Computed values

1. YRhZn (P-62m, hexagonal): MACE-MPA-0 (machine-learned potential) cell volume 172.7 Å³, number of formula units Z 3
2. WPtNi6 (P4/mmm, tetragonal): HSEsol cell volume 90.65 Å³, number of formula units Z 1, volume per atom 11.33 Å³
3. stillwellite-type lead borophosphate: r2SCAN cell volume 285.8 Å³, number of formula units Z 3, volume per atom 11.91 Å³
4. CsRbLi2Sn2S4 (Cm, monoclinic): PBE0 (remark: doubtful: it relaxed to a cell whose proportions differ from the given one's by over 8%) cell volume 590.2 Å³, number of formula units Z 2
5. TiNbC2 (P4/mmm, tetragonal): r2SCAN cell volume (Z = 1) 42.94 Å³
6. HgGa4P4Se (R3m, rhombohedral): r²SCAN+rVV10 cell volume (hexagonal axes) 643.5 Å³, number of formula units Z 3, volume per atom 21.45 Å³
7. MnCoCu2Te4 (P-42m): r2SCAN cell volume (Z = 1) 198.7 Å³
8. CuS2O7 (P-1, triclinic): r²SCAN+U cell volume 272.8 Å³, number of formula units Z 2, volume per atom 13.64 Å³